Simulation summary

## PbNbO3 [Pm-3m]
DFT (PBE) results
unit cell volume (Z = 1): 68.14 Å³

## CaFe2O6Sr [P4/mmm, #123]
SevenNet-l3i5 (machine-learned potential) results
unit cell volume: 116.3 Å³
number of formula units Z: 1

## LaLuSe3 [Pnma, #62]
DFT (PBEsol) results
cell volume V: 528.8 Å³
number of atoms in the cell: 20
volume per atom: 26.44 Å³

## Hf2S5SeTi [Cm, #8]
PET-OMat-S+D3(BJ) (machine-learned potential) results
volume of the conventional unit cell: 377.0 Å³
number of formula units Z: 2
volume per atom: 20.95 Å³

## AlAs3In2 [Cm, #8]
SevenNet-0 (machine-learned potential) results
volume of the unit cell: 659.7 Å³
number of formula units Z: 4

## AlGa3N4 [Pm, #6]
DFT (PBE) results
cell volume: 91.81 Å³
number of formula units Z: 1

## B1 lead(II) selenide
WC results
unit-cell volume: 226.6 Å³
number of formula units Z: 4
volume per atom: 28.33 Å³

## chalcopyrite AIS
DFT (PBEsol) results
conventional cell volume: 381.4 Å³
number of atoms in the cell: 16